{"formula": "Cs2HgMnBr6", "sg": "Fm-3m, #225", "xc": "HSE06", "magnitude of the largest Mn magnetic moment within atomic spheres [μB]": 4.52}
{"formula": "MgCdZn2O4", "sg": "R3m", "xc": "MACE-MPA-0 (machine-learned potential)", "ΔEf [eV atom⁻¹]": -1.7}